Simulation summary

1. tetragonal V8MnAl (P4/m): r²SCAN formation energy -0.09 eV/atom
2. cubic HfZrFeCu (F-43m): r²SCAN magnetisation 0.055 T, spin polarisation at Fermi level -2 %
3. monoclinic NaVO2F2 (P21), F-site vacancy, Wyckoff position 2a at (0.36, 0.5, 0.24), chemical potentials most favourable to the defect: r2SCAN with HSE06 band edges (remark: further charges may be stable) formation energy with Fermi level in mid gap -0.10 eV
4. triclinic Sr9Ni7O21 (P1): r2SCAN+U magnetisation 0.050 T
5. Hf2Co3Pt3 (Pmmm): r²SCAN formation energy -0.69 eV/atom
6. orthorhombic LiLa4AuO8 (Cmmm): r²SCAN percent change of axes for 1 percent of volume (a) 0.29, percent change of axes for 1 percent of volume (b) 0.41, percent change of axes for 1 percent of volume (c) 0.29
7. layered double perovskite Cs4CdSb2Cl12, positive charge carriers (holes): r2SCAN + spin-orbit coupling Seebeck coefficient at 300 K (doping 1e+18 per cm³) 651 μV/K, Seebeck coefficient at 300 K (doping 1e+19 per cm³) 453 μV/K, Seebeck coefficient at 300 K (doping 1e+20 per cm³) 255 μV/K, Seebeck coefficient at 300 K (doping 1e+21 per cm³) 57 μV/K
8. Ti4CoBi2 (I4/mcm), (101) surface, 6.5 Å film: r²SCAN (remark: doubtful: it includes the strain energy of another functional's geometry) surface energy 1.58 J/m2
9. orthorhombic Rb2H2Cl3F (Fmm2): r²SCAN electron effective mass 0.47 m_e
10. trigonal CsRbZrCl6 (P-31c): r2SCAN+rVV10 energy above hull 90 meV/atom, cohesive energy 4.00 eV/atom, density 2.71 g/cm³
11. Mo(110) contact on 4H-SiC(0001) with C replaced by S at the interface, at a coverage of 1.22 × 10¹⁴ atoms cm⁻²: HSE06 (remark: the cell has a built-in field; a lone dopant may differ; an idealized interface; the same calculation in r2SCAN failed its lab check on Si and Ge) electron barrier 1.70 eV, hole barrier 1.44 eV
12. orthorhombic Mg3HgO4 (Cmmm), H in an interstitial position: DD-RSH-CAM (remark: further charges may be stable) transition level above valence band (+1/0) 3.30 eV, transition level below conduction band (+1/0) 0.00 eV
13. hexagonal Hg3STe2 (P63mc): r²SCAN formation energy -0.17 eV/atom
14. tetragonal La2Ir4Ge3Si (P-4m2): r²SCAN calculated band gap with spin-orbit coupling 0.00 eV
15. monoclinic ReBrCl3 (C2/m): r2SCAN+rVV10 sizes of spin moments (with spin-orbit coupling, Re) 0.95 μB
16. tetragonal Sr5SnGe2 (I4/mcm): r²SCAN states at the Fermi level 0.11 per eV per atom
17. LaFe2Si2 (I4/mmm), (103) surface, ending in Fe over Si: r²SCAN outer atoms move out from slab middle (Fe) -0.29 Å
18. monoclinic CoPS (P21/c): mBJ onset of strong absorption (10 per μm) 1.947 eV, reflectance at 589 nm 44.94 %, refractive index at 589 nm 4.891, extinction coefficient at 589 nm 0.910, refractive index at 193 nm 2.074, extinction coefficient at 193 nm 2.147
19. hexagonal Ca3NiGa3Si2 (P-62m): r²SCAN (remark: metallic, and in good metals electrons carry most of the heat) bulk over shear modulus 1.39, longitudinal sound speed 5.65 km/s, transverse sound speed 3.42 km/s, mean sound speed 3.78 km/s, Debye temperature 421 K, minimum lattice thermal conductivity 0.97 W/(m K)
20. tetragonal KMnAs (P4/nmm): r2SCAN+rVV10 electron density of states mass 3.5 m_e, effective density of conduction states at 300 K 1.7e+20 per cm³, distance to the next conduction band of its spin 0.00 eV, hole mass 0.74 m_e, hole density of states mass 2.8 m_e, effective density of valence states at 300 K 1.2e+20 per cm³
21. tetragonal RhPdPt6 (P4/mmm): r²SCAN unscreened plasma energy of free electrons 6.89 eV, least unscreened plasma energy over polarisations 6.31 eV, plasmonic quality −ε1/ε2 at 633 nm 0.89, sunlight absorbed by an opaque piece 21 %, daylight through a 10 nm film 16 %, width of hyperbolic range 0.00 eV
22. BaSrAs (P21/m): r2SCAN+rVV10 plasma frequency 1.60 eV, rms Fermi velocity 3.85 ×10⁵ m/s, resistivity times mean free path 75.8 ×10⁻¹⁶ Ω m², lowest plasma frequency 0.72 eV, highest plasma frequency 2.40 eV, resistivity times mean free path along best axis 35.7 ×10⁻¹⁶ Ω m²
23. cubic Ba2CaSeO6(110) slab (Fm-3m), 8.7 Å thin film: PBEsol surface ionization energy 5.13 eV
24. Na2Ca3Ta2O9 (R32): r²SCAN (remark: without LO-TO splitting) highest zone-center phonon 832 cm-1
25. hexagonal LaPdAs (P-6m2): r²SCAN density of states within about 0.2 eV of the Fermi level 0.279 states/eV per atom, mean Fermi velocity 3.211 10⁵ m/s, shear modulus (Hill average) 41.82 GPa, Young's modulus (Hill average) 110.0 GPa, elastic constant C11 185.3 GPa, elastic constant C12 102.9 GPa
26. hexagonal Ti6BSe2 (P-62m): r²SCAN nearest neighbours (Ti–B) 2.32 Å, nearest neighbours (Ti–Se) 2.62 Å
27. monoclinic KZr(HPO4)(PO4) (P2/c), K-site vacancy, Wyckoff position 2e at (0, 0.02, 0.25): r2SCAN with HSE06 band edges (remark: further charges may be stable) zero phonon line (electron capture at charge 0) 4.43 eV, relaxation energy (electron capture at charge 0) 1.67 eV, mean phonon energy (electron capture at charge 0) 116 meV, classical barrier to nonradiative capture (electron capture at charge 0) 1.14 eV, emission peak if radiative (electron capture at charge 0) 2.76 eV, emission width at 300 K (electron capture at charge 0) 1.05 eV
28. orthorhombic Rb2KNaCl4 (Imma): r2SCAN+rVV10 calculated band gap 5.49 eV
29. Ba2Sb2O2Se3 (C2/m), (20-1) surface, ending in Se over Sb: r2SCAN+rVV10 outer atoms move out from slab middle (Se) -0.07 Å
30. orthorhombic TiAsSe (Immm): r²SCAN permittivity at 633 nm (ε1) 7.8, permittivity at 633 nm (ε2) 21
31. trigonal Ta2ZrS2Se4 (P3m1): HSE06+D3(BJ) calculated band gap 0.00 eV
32. tetragonal KSn (I41/acd): r²SCAN bulk modulus 14 GPa